According to TASK, Hg2BeTe3 [Imm2] has a theoretical offset of the lowest direct gap above the band gap from the TASK meta-GGA of 0.00 eV.